Computed values

AlBAs2 [P-4m2] / DFT (r2SCAN) / volume of the unit cell (Z = 2): 144.3 Å³
Ta2SbO7 [C2/c] / r2SCAN+rVV10 / volume of the unit cell: 980.0 Å³ / number of formula units Z: 8 / volume per atom: 12.25 Å³
ZrSiO4 [F-43m] / DFT (LDA) / volume of the unit cell: 548.8 Å³ / number of formula units Z: 4
NiMn2Cr2Se6 [R-3] / DFT (r2SCAN) / volume of the unit cell (hexagonal axes): 645.1 Å³ / number of formula units Z: 3
ThNTe2 [Cmcm] / rev-vdW-DF2 / volume of the unit cell (16 atoms): 418.9 Å³
PClF2 [Pnma] / r2SCAN+D4 / volume of the unit cell (Z = 4): 334.2 Å³
Al5As4Sb [R3m] / GFN1-xTB (tight binding) / volume of the unit cell (hexagonal axes): 671.7 Å³ / number of formula units Z: 3 / volume per atom: 22.39 Å³
TiZrNbN3 [Fmm2] / PET-MAD-S 1.6 (machine-learned potential) / volume of the unit cell (Z = 4): 262.6 Å³ / volume per atom: 10.94 Å³
CsAuBrCl2 [I4/mmm] / HSEsol / volume of the unit cell (Z = 4): 633.4 Å³
HfAgSn [F-43m] / DFT (r2SCAN) / volume of the unit cell: 268.3 Å³ / number of formula units Z: 4 / volume per atom: 22.36 Å³
ordered Sc0.8In0.2N [C2/m] / PET-MAD-S 1.6+D3(BJ) (machine-learned potential) / volume of the unit cell (20 atoms): 228.3 Å³ / volume per atom: 11.42 Å³
SiWO5 [Amm2] / PET-OMat-S (machine-learned potential) / volume of the unit cell (14 atoms): 167.3 Å³ / volume per atom: 11.95 Å³
Cs3Bi7Se12 [Cm] / DFT (PBEsol) / volume of the unit cell: 1430 Å³ / number of atoms in the cell: 44
CaScTe2 [R-3m] / r2SCAN+rVV10 / volume of the unit cell (hexagonal axes): 336.6 Å³ / number of formula units Z: 3
V4SiC2S [P-6m2] / DFT (r2SCAN) / volume of the unit cell (8 atoms): 89.61 Å³
Sr2Pd4Ga3Sb [P-4m2] / DFT (r2SCAN) / volume of the unit cell (10 atoms): 207.8 Å³ / volume per atom: 20.78 Å³
HgSbP [P3m1] / rVV10 / volume of the unit cell (3 atoms): 88.29 Å³
AgInSe2 [I4/mcm] / DFT (LDA) / volume of the unit cell (Z = 4): 343.9 Å³
KAgTe [Pnma] / r2SCAN+rVV10 / volume of the unit cell (Z = 4): 340.3 Å³
YPdZnGa2 [I-4m2] / r2SCAN+SOC / volume of the unit cell (Z = 2): 180.9 Å³
TaNiSi [F-43m] / TM / volume of the unit cell (12 atoms): 176.8 Å³
Hf2SnO6 [P42/mnm] / hybrid DFT (HSE06) / volume of the unit cell (18 atoms): 223.6 Å³
Ga3ScO6 [R-3] / MACE-MPA-0 (machine-learned potential) / volume of the unit cell (hexagonal axes, 60 atoms): 651.4 Å³
HgTl2Cl2 [I4/mmm] / PET-MAD-S 1.6 (machine-learned potential) / volume of the unit cell: 367.1 Å³ / number of atoms in the cell: 10
SnSiS2Se2 [Pm] / PET-OMat-S+D3(BJ) (machine-learned potential) / volume of the unit cell: 133.5 Å³ / number of formula units Z: 1
La2Co4ZnGe3 [P-4m2] / DFT (PBEsol) / volume of the unit cell: 162.6 Å³ / number of atoms in the cell: 10 / volume per atom: 16.26 Å³
InScO3 [R-3c] / MACE-MPA-0+D3(BJ) (machine-learned potential) / volume of the unit cell (hexagonal axes): 374.1 Å³ / number of atoms in the cell: 30 / volume per atom: 12.47 Å³
SiGe [P3m1] / GFN1-xTB (tight binding) / volume of the unit cell: 138.2 Å³ / number of formula units Z: 3 / volume per atom: 23.04 Å³
Cu3Al [P63/mmc] / DFT (r2SCAN) / volume of the unit cell: 96.48 Å³ / number of formula units Z: 2 / volume per atom: 12.06 Å³
orthorhombic NaBH4 / DFT (r2SCAN) / volume of the unit cell (Z = 4): 213.6 Å³ / volume per atom: 8.900 Å³
InGa2As3 [P3m1] / DFT (r2SCAN) / volume of the unit cell: 296.3 Å³ / number of atoms in the cell: 12
Au2Se [P4/nmm] / r2SCAN+rVV10 / volume of the unit cell (6 atoms): 143.9 Å³